Calculated properties

Within r²SCAN, the (110) surface of KAu(SO4)2 (C2/c) (ending in K over 2 O, from the bulk band edges) is found to have a surface electron affinity of 4.41 eV. Within r2SCAN+rVV10, monoclinic TlNbOBr₄ (No. 5) is found to have a theoretical minimum direct energy gap of 1.58 eV and a theoretical energy gap including spin-orbit interaction of 1.23 eV. Within HSE, P substituting for As in Y6MnAs2 (P31m) (1 in 6) (remark: doubtful: it includes the strain energy of another functional's geometry) is found to have a ΔE_sub of 0.19 eV. tetragonal Rb₂MoOCl₅ (No. 107) was studied in r2SCAN+U+rVV10, where its magnetic moment equals 0.00 μB/atom. the tetragonal Y₅PtTe₄(110) surface (No. 139) (11.9 Å thick layer) was studied in r²SCAN, where its average nearest-neighbor distance ⟨d_NN⟩ equals 2.906 angstrom, its extent of the slab's atomic coordinates along the surface normal equals 9.769 angstrom and its min. internuclear distance equals 2.646 angstrom. Within r²SCAN, hexagonal La₃RuIn (No. 194) is found to have a heat of formation of -0.50 eV/atom. Within r2SCAN+SOC, the orthorhombic TaPt₅(010) surface (No. 65) (17.7 Å thick layer) is found to have a vacuum work function of 4.90 eV. C on the O site in triclinic Te₂O₃F₂ (No. 2) (2i, frac. coords. 0.01 0.87 0.7, growth conditions minimizing the defect's E_form) was studied in r2SCAN+rVV10 with HSE06 band edges (remark: further charges may be stable), where its formation energy E_f of the defect with charge -2 for a Fermi level at the top of the valence band equals 10.07 eV. BeOsSn (I4mm) was studied in MACE-MPA-0 (machine-learned potential), where its lowest zone-center optical phonon frequency (negative if imaginary) equals 118.3 1/cm. Within r²SCAN, orthorhombic PaOsGe (No. 62) is found to have a heat of formation of -0.51 eV/atom. Within r²SCAN, hexagonal Nb₅Ge₃B (No. 193) is found to have an optical reflectivity R at 450 nm of 48 %, an optical reflectivity R at 550 nm of 52 %, an optical reflectivity R at 633 nm of 55 % and an optical reflectivity R at 650 nm of 55 %. hexagonal Th₂ScAl₃ (No. 194) was studied in r²SCAN, where its Th 6d orbital occupancy per atom equals 3.0, its DOS-weighted average of E − E_F over occupied Th 6d states equals -1.83 eV, its Th 5f orbital occupancy per atom equals 0.4, its DOS-weighted average of E − E_F over occupied Th 5f states equals -1.06 eV, its Sc 3d orbital occupancy per atom equals 1.8 and its DOS-weighted average of E − E_F over occupied Sc 3d states equals -1.33 eV. Within r²SCAN, tetragonal Ca₄Al₂N (No. 141) is found to have a partial DOS of Ca 3d states at E_F per eV and Ca atom of 0.20, a partial DOS of Al 3p states at E_F per eV and Al atom of 0.47 and a partial DOS of N 2p states at E_F per eV and N atom of 0.022. monoclinic ordered BBr₀.₅I₂.₅ (No. 6) (at a pressure of 4 GPa) was studied in r2SCAN+D3(BJ), where its V/N equals 29.5 Å3/atom. Within r²SCAN, the (10-2) surface of Na2CuF4 (P21/c) (ending in Na over F) is found to have a γ_surf of 0.31 J/m^2. N on the O site in orthorhombic SrTiO₃ (strontium titanate) (No. 74) (Wyckoff position 8g (0.25, 0.51, 0.25)) was studied in HSE (remark: further charges may be stable; By its imaginary polar vibration the perfect crystal would distort at 0 K, and these numbers are for the undistorted form), where its (2+/3+) thermodynamic transition level above the valence band edge equals 1.11 eV, its (2+/3+) thermodynamic transition level below the conduction band edge equals 2.28 eV, its (−/2+) thermodynamic transition level above the valence band edge equals 1.60 eV and its (−/2+) thermodynamic transition level below the conduction band edge equals 1.78 eV. Within r²SCAN, the (110) surface of rock-salt CaS (Fm-3m) (ending in CaS over CaS, from the bulk band edges) is found to have a surface IP of 5.12 eV. Within r²SCAN, the orthorhombic Ti₃AlO(010) surface (No. 63) (half a plane of O termination above Ti) is found to have a vacuum work function of 3.59 eV. Within r²SCAN, weberite-type Ho₃TaO₇ is found to have a n_a of 2.065, an index of refraction for b-polarized light of 2.067 and a refractive index for polarisation parallel to the c-axis of 2.022. tetragonal Fe₃CoMn₂ (No. 123) was studied in PBEsol+DMFT, where its largest screened d-shell local moment in the paramagnetic phase equals 0.813 μ_B, its instantaneous d-shell moment (maximum over sites) equals 2.167 μ_B and its mass enhancement m*/m equals 1.946. rhombohedral PbSnTe₂ (No. 160) was studied in r2SCAN+rVV10 and r2SCAN, where its α_e equals 0.367, its polaron binding energy E_pol (electron) equals 5.7 meV, its electron effective mass including polaronic renormalisation equals 0.24 m₀ and its average energy of the polar longitudinal-optic modes equals 15 meV. Within r²SCAN, tetragonal CaCu₂P₂ (No. 129) is found to have a Cu 3d orbital occupancy per atom of 9.7, a DOS-weighted average of E − E_F over occupied Cu 3d states of -3.54 eV, a P 3p orbital occupancy per atom of 4.2 and a DOS-weighted average of E − E_F over occupied P 3p states of -3.88 eV. A N vacancy defect in monoclinic Ba₃Ca₂Si₂N₆ (No. 15) (8f site at (0.06, 0.45, 0.37), most favorable growth conditions for the defect) was studied in r2SCAN with HSE06 band edges, where its formation energy E_f of the defect with charge +3 for a Fermi level at the top of the valence band equals -1.97 eV, its formation energy E_f of the defect with charge +2 for a Fermi level at the top of the valence band equals -1.57 eV, its formation energy E_f of the defect with charge +1 for a Fermi level at the top of the valence band equals -0.66 eV, its formation energy E_f of the defect with charge 0 for a Fermi level at the top of the valence band equals 1.69 eV and its formation energy E_f of the defect with charge -1 for a Fermi level at the top of the valence band equals 4.49 eV. monoclinic Cs₂MgTiTe₄ (No. 15) was studied in r2SCAN+rVV10, where its density equals 4.26 g/cm^3, its ΔE vs. competing phases equals 50 meV atom⁻¹ and its atomization energy per atom equals 3.38 eV/atom. orthorhombic Sr₂CuS₃ (No. 71) was studied in r²SCAN, where its optical reflectivity R at 450 nm equals 19 %, its optical reflectivity R at 550 nm equals 17 %, its optical reflectivity R at 633 nm equals 14 % and its optical reflectivity R at 650 nm equals 14 %. Within r2SCAN+D3(BJ), YInS3 (Cmc21) is found to have a lowest zone-center optical phonon frequency (negative if imaginary) of 39.49 1/cm. triclinic Hf₂Si₂Te₃S₄ (No. 2) was studied in HSE, where its theoretical minimum direct energy gap equals 0.69 eV and its theoretical energy gap including spin-orbit interaction equals 0.53 eV. cubic HfZr₃N (No. 221) was studied in rSCAN, where its heat of formation equals -0.81 eV/atom. Within r²SCAN, Tl6AlGaPtO8 (F-43m) is found to have a density of 10.02 g/cm^3, an average nearest-neighbor distance ⟨d_NN⟩ of 2.071 angstrom, a length of lattice vector a of 10.29 angstrom and a mean distance d_avg of the 5 nearest atoms from the Tl site of 2.419 angstrom. orthorhombic TaOsIr (No. 63) was studied in r²SCAN, where its shear modulus equals 134 GPa and its Young's modulus equals 353 GPa. Nb₂CAs MAX phase was studied in GGA-PBE (remark: the same as without the splitting, since it is a metal in PBE), where its frequency of the highest optical mode at Γ with LO–TO splitting equals 601 1/cm. Within r²SCAN, BaAgSn (P63/mmc) is found to have a total spin magnetic moment with spin-orbit coupling of 0.39 μB per formula unit.